CHGNet 0.3.0 (machine-learned potential) run on Co2GeSi in P21 finished: volume of the unit cell = 93.08 Å³, number of formula units Z = 2, volume per atom = 11.63 Å³
DFT (PBE) run on Si3Ge5 in P-43m finished: unit cell volume = 180.2 Å³, number of formula units Z = 1
DFT-LDA run on ScCd2 in P6/mmm finished: unit cell volume = 59.79 Å³, number of formula units Z = 1
EAM (force field) run on TiW in P21/m finished: conventional cell volume = 67.71 Å³, number of atoms in the cell = 4
HSE06 hybrid DFT run on ordered BeSiP0.5As1.5 in C2 finished: unit-cell volume = 292.0 Å³, number of atoms in the cell = 16, volume per atom = 18.25 Å³
r2SCAN meta-GGA run on Hf5Al in P-62m finished: cell volume V (6 atoms) = 126.3 Å³, volume per atom = 21.05 Å³
PBEsol+SOC run on PbSnSeTe in R3m finished: unit cell volume (hexagonal axes) = 354.8 Å³, number of formula units Z = 3
PET-OMAD-S (machine-learned potential) run on TaCu in Pm-3m finished: conventional cell volume = 29.23 Å³, number of formula units Z = 1
r2SCAN+rVV10 run on Mg2CoSe3 in Cm finished: unit cell volume (Z = 24) = 2948 Å³
r2SCAN meta-GGA run on SrGdNiO4 in I4mm finished: conventional cell volume = 171.4 Å³, number of atoms in the cell = 14, volume per atom = 12.24 Å³
DFT (PBEsol) run on Ba3NiRu2Ir3Sb6 in F222 finished: cell volume V = 1432 Å³, number of formula units Z = 4
r2SCAN meta-GGA run on Mg4Ni5Sn6 in R3m finished: unit cell volume (hexagonal axes, 45 atoms) = 846.4 Å³
vdW-DF2 run on cesium metavanadate in Pbcm finished: unit cell volume = 410.8 Å³, number of atoms in the cell = 20
RPBE+D3 run on InBSb2 in R3m finished: volume of the unit cell (hexagonal axes) = 318.8 Å³, number of atoms in the cell = 12
DFT (PBEsol) run on Co2ZrSi2 in I4/mmm finished: volume of the unit cell = 131.5 Å³, number of atoms in the cell = 10, volume per atom = 13.15 Å³
r2SCAN+U run on V2WO8 in P-3m1 finished: unit cell volume = 157.0 Å³, number of atoms in the cell = 11